Within r2SCAN, O in an interstitial position in orthorhombic hafnium diarsenide (HfAs2) in Pnma is found to have a difference in total cell magnetic moment (with minus without one interstitial O atom) of 0.00 μ_B.